formula  space group  functional  result
C18H14ClF3O2  P2_1  r2SCAN+rVV10  electron occupation of the 3p subshell per chlorine atom 5.1; VBM-referenced center of mass of the occupied Cl 3p partial DOS -3.14 eV; electron occupation of the 2p subshell per fluorine atom 5.2; VBM-referenced center of mass of the occupied F 2p partial DOS -6.38 eV
Ti-Fe-Sn compound Ti2Fe3Sn2  R3m  r2SCAN  electron occupation of the 5p subshell per tin atom 3.3; normalized first moment of the occupied Sn 5p projected density of states about EF -3.26 eV
BaCd2SbAs  P3m1  r2SCAN+rVV10  electron occupation of the 5p subshell per antimony atom 4.7; normalized first moment of the occupied Sb 5p projected density of states about EF -2.22 eV; electron occupation of the 4s subshell per arsenic atom 1.8; normalized first moment of the occupied As 4s projected density of states about EF -10.67 eV; electron occupation of the 4p subshell per arsenic atom 4.7; normalized first moment of the occupied As 4p projected density of states about EF -2.47 eV
Ba-Sr-Pd compound BaSrPd  P3m1  r2SCAN+rVV10  electron occupation of the 5p subshell per barium atom 6.0; normalized first moment of the occupied Ba 5p projected density of states about EF -14.19 eV; electron occupation of the 4d subshell per palladium atom 9.7; normalized first moment of the occupied Pd 4d projected density of states about EF -2.96 eV